Simulation summary

## Sr5P8 (space group C2/m)
AMSET without the carriers' screening of phonons (r2SCAN's bands fitted to HSE06's, with spin-orbit coupling) results
ratio of POP to total scattering rate for holes in the pristine crystal at T = 600 K: 96 %
ratio of the maximum p-type power factor along the best axis to the worst-axis power factor at the same carrier concentration (AMSET, 600 K): 4.7
(S²σ)_max for hole doping along the highest-PF axis (AMSET, T = 600 K): 6.2 μW/(cm K²)
AMSET electrical conductivity at 600 K for a hole concentration of 10¹⁹ cm⁻³: 9 S/cm
hole drift mobility μ computed using AMSET at a carrier density of 10¹⁹ cm⁻³ and 600 K: 6 cm²/(V s)